First-principles data

When Ba2ZnSbO6 [Fm-3m] is calculated with r2SCAN meta-GGA, the cell volume (Z = 4) is 549.5 Å³.
When ZnPdCu2 [P4/mmm, tetragonal] is calculated with HSE06 hybrid DFT, the cell volume is 52.60 Å³ and the number of formula units Z is 1.
We ran PET-MAD-S 1.6 (machine-learned potential) on YInN2 [R-3m, rhombohedral] and found that its cell volume (hexagonal axes) is 161.9 Å³ and its number of formula units Z is 3.
We ran r2SCAN meta-GGA on V3Al [Pm-3n] and found that its cell volume (Z = 2) is 109.6 Å³ and its volume per atom is 13.70 Å³.
When ZnGeAs2 [R3m, rhombohedral] is calculated with PET-OMat-S (machine-learned potential), the cell volume (hexagonal axes) is 285.2 Å³ and the number of formula units Z is 3.
We ran PET-OMAD-S (machine-learned potential) on In2Ga5AlP8 [P3m1, trigonal] and found that its cell volume is 343.2 Å³ and its number of atoms in the cell is 16.
When VBrCl2 [P-1, triclinic] is calculated with r2SCAN+U, the cell volume is 209.4 Å³ and the number of atoms in the cell is 8.
We ran Stillinger-Weber (force field) on ZnCd2Se3 [P3m1, trigonal] and found that its cell volume (Z = 2) is 310.7 Å³ and its volume per atom is 25.89 Å³.
When chalcopyrite CuInS2 [I-42d] is calculated with GGA-PBEsol, the cell volume (16 atoms) is 332.4 Å³.
When PtSe2 [P-3m1] is calculated with PBE+D3, the cell volume (Z = 1) is 59.46 Å³ and the volume per atom is 19.82 Å³.
When Ag3Mn3VSe8 [R-3m] is calculated with PET-OMat-S (machine-learned potential), the cell volume (hexagonal axes, 45 atoms) is 950.8 Å³.
When LaNd2TaO7 [Cmcm, orthorhombic] is calculated with HSE06 hybrid DFT, the cell volume is 639.3 Å³, the number of atoms in the cell is 44 and the volume per atom is 14.53 Å³.
When LiAgCl4 [C2/c, monoclinic] is calculated with rev-vdW-DF2, the cell volume (Z = 4) is 533.8 Å³ and the volume per atom is 22.24 Å³.
When BaSr6Ir [C2/c] is calculated with r2SCAN meta-GGA, the cell volume is 1644 Å³ and the number of formula units Z is 4.
We ran GGA-PBEsol on ZrTiCu [I4mm, tetragonal] and found that its cell volume is 100.4 Å³ and its number of formula units Z is 2.
We ran r2SCAN meta-GGA on Ba2SbAsO6 [Fm-3m, cubic] and found that its cell volume is 561.4 Å³ and its number of formula units Z is 4.
When C2H4N2O2 [P2_1/c, monoclinic] is calculated with MACE-MPA-0+D3(BJ) (machine-learned potential), the cell volume (Z = 2) is 196.1 Å³.
We ran r2SCAN-L on Mg2ZnN2 [I4/mmm, tetragonal] and found that its cell volume is 117.8 Å³ and its number of formula units Z is 2.
When Nb3N2 [R-3c, rhombohedral] is calculated with r2SCAN+rVV10, the cell volume (hexagonal axes, Z = 6) is 370.8 Å³.
We ran AM05 on PtAgCu [I4mm] and found that its cell volume (Z = 2) is 85.71 Å³ and its volume per atom is 14.28 Å³.
When SnGe4Pb7 [P3m1, trigonal] is calculated with HISS, the cell volume is 336.4 Å³ and the number of atoms in the cell is 12.
When NaBa2Cu3S5 [C2/m, monoclinic] is calculated with r2SCAN meta-GGA, the cell volume (Z = 4) is 937.2 Å³.
When B3PAsSb [Cm] is calculated with GGA-PBEsol, the cell volume (Z = 2) is 169.9 Å³.
When K2WCl6 [Fm-3m] is calculated with r2SCAN meta-GGA, the cell volume (Z = 4) is 938.6 Å³.
When In3AlAs4 [R3m] is calculated with GGA-PBEsol, the cell volume (hexagonal axes) is 642.7 Å³ and the number of formula units Z is 3.
When NaLiTa2O6 [Amm2, orthorhombic] is calculated with GGA-PBE, the cell volume is 252.4 Å³ and the number of formula units Z is 2.
We ran r2SCAN meta-GGA on SrCa3Ge2 [Pmc2_1, orthorhombic] and found that its cell volume is 350.5 Å³ and its number of formula units Z is 2.
When Mn2OCl4 [I4_1/amd, tetragonal] is calculated with r2SCAN+U, the cell volume is 607.6 Å³ and the number of formula units Z is 4.
We ran GFN1-xTB (tight binding) on rock-salt AlAs [Fm-3m] and found that its cell volume is 132.5 Å³ and its number of atoms in the cell is 8.
We ran GGA-PBEsol on Pt2AgCu3 [Pm, monoclinic] and found that its cell volume (6 atoms) is 81.56 Å³.
We ran r2SCAN+U on Li4Co3Fe(PO4)4 [Pm, monoclinic] and found that its cell volume (28 atoms) is 285.3 Å³.
We ran r2SCAN+rVV10 on Pb3Nb4O13 [R3m, rhombohedral] and found that its cell volume (hexagonal axes, 60 atoms) is 886.8 Å³.